Computed values

- CaMg2Au6 [Immm]: DFT (r2SCAN) hyperbolic window width 0.00 eV, average imaginary part of the interband relative permittivity (800–2500 nm) 32
- Rh4Zr3Sc [Pmmm]: DFT (r2SCAN) hyperbolic window width 0.00 eV, average imaginary part of the interband relative permittivity (800–2500 nm) 24